Simulation summary

* PbAmF7 (lead americium fluoride) [P21]: HSE06 calculated VBM–CBM gap 2.0 eV
* CuSeO3·2H2O [P212121]: r²SCAN and HSE06 max. polar LO freq. 3635 cm-1
* intermetallic FeRuIr2 [I4/mmm]: r2SCAN average Bader charge of Fe 0.77 e, average Bader charge of Ru 0.14 e, average Bader charge of Ir -0.45 e
* MgCaTe2 (magnesium calcium telluride) [P4/mmm]: PET-OMAD-S (machine-learned potential) lowest ω_opt(Γ) (< 0 if imaginary) 43.36 cm-1
* Ca2Bi2Se5 (calcium bismuth selenide) [P-3m1]: r²SCAN+rVV10 phonon contribution to the Helmholtz free energy (T = 50 K) 22 meV atom⁻¹, phonon contribution to the Helmholtz free energy (T = 100 K) 17 meV atom⁻¹, phonon contribution to the Helmholtz free energy (T = 200 K) -9 meV atom⁻¹, phonon contribution to the Helmholtz free energy (T = 298 K) -45 meV atom⁻¹, phonon contribution to the Helmholtz free energy (T = 600 K) -202 meV atom⁻¹, phonon contribution to the Helmholtz free energy (T = 1000 K) -469 meV atom⁻¹
* Ba3SiO5 [I4/mcm], As on Si's site: r²SCAN with HSE06 band edges (remark: further charges may be stable) zero-phonon line (ZPL) for hole capture at q = -1 2.64 eV, structural relaxation energy after a defect of charge -1 captures a hole 1.37 eV, average phonon energy ⟨ħω⟩ for hole trapping at a defect of charge -1 50 meV, lower-bound Huang-Rhys factor for capture of a hole by the defect with charge -1 27.3, crossing-point barrier for nonradiative multiphonon hole capture by the center in charge state -1 0.29 eV, luminescence peak if a centre of charge -1 captures a hole radiatively 1.27 eV
* Au3 Ge2 Sb2 [C2/m]: r2SCAN DOS at the Fermi level 0.33 per eV per atom
* PtSnF6 (platinum tin fluoride) [C2/m]: r²SCAN and r²SCAN+rVV10 total (electronic + ionic) dielectric constant 5
* Ni12AlB5 (nickel aluminum boride) [Immm]: r2SCAN perceptual lightness L* 81, colour parameter a* -1, CIELAB yellow-blue coordinate b* 3, C* 3
* LiAg2PuO4 (lithium silver plutonium oxide) [P2/m]: r²SCAN shifted to the HSE06 gap refractive index in the long-wavelength limit 2.26, high-frequency dielectric constant ε_∞ 5.12, refractive index at a wavelength of 589 nm 2.38, birefringence in the long-wavelength limit 0.266, Δn(589 nm) 0.305, direct absorption onset at α = 1 μm⁻¹ 3.04 eV
* C3 S6 Sc1 Ta6 [C2/m]: r2SCAN EFG tensor eigenvalue V_zz for Sc -2.54 ×10²¹ V/m², asymmetry parameter of the electric field gradient at Sc 0.04, magnitude of C_Q(Sc) 13.5 MHz, frequency of the uppermost Sc NQR line 2.89 MHz
* TaPdZn2 [P4/mmm], (110) surface, 8.1 Å film: optB86b-vdW (remark: doubtful: it includes the strain energy of another functional's geometry) surface energy 1.9 J/m²
* intermetallic Y2ScFe9 [R-3m]: r2SCAN shear modulus 51.0 GPa, Young's modulus 133 GPa, Poisson's ratio σ 0.30, mass per unit volume 6.55 g/cm^3, hydrostatic bulk modulus 113 GPa, universal anisotropy 0.24
* HfW2O8 (hafnium tungsten oxide) [P-3m1], +1.6% biaxial strain in the (0001) plane: HSE06+BSE exciton binding energy (lowest direct state) 1.397 eV, lowest dipole-allowed exciton energy 4.070 eV, refractive index at λ = 589 nm from the Bethe–Salpeter equation 1.988
* Rh(111) deposited on LaGaO3(120): r²SCAN+rVV10 (remark: this method failed a lab check: a work of adhesion's change between two substrates) work of separation 1.62 J/m², work of adhesion (capped at twice the metal surface energy) 1.62 J/m², Young's contact angle 113 deg
* high-pressure clinoenstatite (MgSiO3) [C2/c], missing oxygen atom, site 8f at 0.12 0.27 0.13: DD-RSH-CAM (remark: further charges may be stable) (2+/0) CTL above the VBM 4.77 eV, (2+/0) CTL below the CBM 4.22 eV
* CaP (calcium phosphide) [P-62m], at 300 K: r2SCAN cutoff frequency for 50% of the phonon heat transport in 100 nm grains 118 cm-1, cutoff frequency for 90% of the phonon heat transport in 100 nm grains 210 cm-1
* C23H22O5 [P1]: r²SCAN+rVV10 d_NN(H–O) 0.98 Å, d_NN(C–H) 1.08 Å, d_NN(C–O) 1.22 Å, shortest C–C bond length 1.34 Å
* Li3Al2 [R-3m], (0001) surface, ending in half a plane of Li over Li and Al: r2SCAN work function 2.8 eV
* intermetallic Sr2Cu15Ga2 [R-3m]: r2SCAN average Bader volume per Sr atom 17.0 Å^3, average Bader volume per Cu atom 14.0 Å^3, average Bader volume per Ga atom 14.8 Å^3
* ZrNi3Si2 (zirconium nickel silicide) [C2/m]: r2SCAN E_f -0.8 eV/atom
* intermetallic Ti12Sn3Bi [Pmmm]: r2SCAN EFG tensor eigenvalue V_zz for Bi 3.39 ×10²¹ V/m², asymmetry parameter of the electric field gradient at Bi 0.29, magnitude of C_Q(Bi) 34.6 MHz, frequency of the uppermost Bi NQR line 5.73 MHz
* intermetallic Sr6Pt11Sn12 [Ibam]: r2SCAN Sr 4d partial density of states at the Fermi level per eV per Sr atom 0.39, Pt 5d partial density of states at the Fermi level per eV per Pt atom 0.23, Sn 5s partial density of states at the Fermi level per eV per Sn atom 0.049, Sn 5p partial density of states at the Fermi level per eV per Sn atom 0.44
* MnFe14Si (manganese iron silicide) [Cmmm]: r2SCAN average Bader volume per Mn atom 11.1 Å^3, average Bader volume per Fe atom 11.6 Å^3, average Bader volume per Si atom 14.1 Å^3